Simulation summary

* Ag2 Cu4 Pt1 (No. 139): vdW-DF-cx unit cell volume 210.8 Å³, number of formula units Z 2
* Br8 Cd2 Cs3 K1 (No. 164): r2SCAN+rVV10 volume of the unit cell 562.2 Å³, number of formula units Z 1, volume per atom 40.16 Å³